Calculated properties

Crystal  Space group  Method  Result
Pa-3 MgSe2(100) on Fm-3m CaTe(100)  -  r²SCAN+rVV10 with HSE06 band edges  band offset VBM(film) − VBM(substrate) -0.372 eV; band offset CBM(film) − CBM(substrate) 0.270 eV
ZnAg<sub>2</sub>Ca<sub>3</sub>  P4/mmm, No. 123  r²SCAN  bulk modulus 39 GPa
Ce<sub>2</sub>ONCl  P3m1, No. 156  r²SCAN  main component V<sub>zz</sub> of the EFG tensor at O -0.085 ×10²¹ V/m²; asymmetry parameter of the electric field gradient at O 0.43; absolute value of the nuclear quadrupole coupling constant of oxygen 0.052 MHz; O NQR frequency ν<sub>NQR</sub> (highest line) 0.015 MHz; main component V<sub>zz</sub> of the EFG tensor at N -0.73 ×10²¹ V/m²; asymmetry parameter of the electric field gradient at N 0.09
LaTlS<sub>2</sub>  R-3m, No. 166  r²SCANh  computed band gap 2.85 eV
PdKF<sub>4</sub>  Cmcm, No. 63  r²SCAN  convex hull distance ΔE<sub>hull</sub> 23 meV/atom; cohesive energy (E<sub>coh</sub>) 3.49 eV/atom; ρ 3.84 g/cc
TlCoInF6  C2/m  r²SCAN+U  hole eff. mass (b direction) 4.4 m_0; hole mass along the a-axis 38 m_0
CuSbTe  Pmn2<sub>1</sub>, No. 31  HSE06  average volume per atom 24.3 A^3/atom
Y<sub>5</sub>Ge<sub>2</sub>Bi  I4/mcm, No. 140  r²SCAN  bulk modulus 64 GPa